[GGA-PBEsol] CTa (#186): volume of the conventional unit cell = 220.2 Å³, number of atoms in the cell = 16
[PBE+D3(BJ)] NbSn2S3Se3 (P3m1): volume of the conventional unit cell (9 atoms) = 200.5 Å³
[SevenNet-l3i5 (machine-learned potential)] TaNiIn2 (I4/mmm): volume of the conventional unit cell = 145.3 Å³, number of formula units Z = 2, volume per atom = 18.17 Å³
[GGA-PBE] Ga4AsSb3 (P3m1): volume of the conventional unit cell = 227.4 Å³, number of formula units Z = 1, volume per atom = 28.42 Å³
[MACE-MPA-0 (machine-learned potential)] IMgO6Tl (#149): volume of the conventional unit cell = 114.9 Å³, number of atoms in the cell = 9
[PBEsol+D3] BeCdP4Si2 (#82): volume of the conventional unit cell (16 atoms) = 293.5 Å³, volume per atom = 18.34 Å³
[PET-OMat-S (machine-learned potential)] AlAs: volume of the conventional unit cell (Z = 4) = 188.4 Å³
[HSE06] Ag6Pd (#148): volume of the conventional unit cell (hexagonal axes, 21 atoms) = 362.3 Å³, volume per atom = 17.25 Å³
[HSE06] Ca2MoO4 (#55): volume of the conventional unit cell = 177.0 Å³, number of formula units Z = 2
[HSE06] AlGaTe2 (#129): volume of the conventional unit cell = 198.5 Å³, number of formula units Z = 2
[GGA-PBEsol] AsIn2P (#115): volume of the conventional unit cell = 107.1 Å³, number of formula units Z = 1
[r²SCAN] Sn4PbSe5 (I4/m): volume of the conventional unit cell = 555.0 Å³, number of atoms in the cell = 20
[LDA] Bi4GeTe7 (#164): volume of the conventional unit cell (12 atoms) = 381.4 Å³
[PET-OMat-S (machine-learned potential)] AgAl6Co5 (#65): volume of the conventional unit cell (Z = 2) = 297.7 Å³, volume per atom = 12.40 Å³
[LDA] α-CF4 (C2/c): volume of the conventional unit cell (20 atoms) = 217.9 Å³, volume per atom = 10.90 Å³
[GGA-PBEsol] AuCuNi2Sn8 (#139): volume of the conventional unit cell = 517.1 Å³, number of formula units Z = 2